Computed values

PBEsol gives Mn4As3 (C2/m) (remark: not the ground state) a magnetic moment of 8.16 μB/formula unit. r²SCAN predicts that YAB (YAl3(BO3)4) (R32) has a magnetic moment of 0.00 μB/formula unit. r²SCAN gives ScHfF7 (P42mc) a magnetic moment of 0.00 μB/formula unit. HSE06 gives TiIrBr6 (C2) (remark: another spin order may be lower) a magnetic moment of 1.00 μB/formula unit. vdW-DF3-opt2 predicts that YbB6 (Pm-3m) has a magnetic moment of 0.00 μB/formula unit. r²SCAN predicts that scheelite GdTaO4 has a magnetic moment of 0.00 μB/formula unit. r²SCAN predicts that PbVGe2 (P4/mmm) (remark: another spin order may be lower) has a magnetic moment of 1.66 μB/formula unit. r²SCAN gives Sc2GeAs (Cmcm) a magnetic moment of 0.00 μB/formula unit.